Simulation summary

Within DFT-HSE06, the (Cd(In)–O(P)) defect complex in indium phosphide (remark: shallow levels aren't counted) is found to have an only stable charge state of 0 e.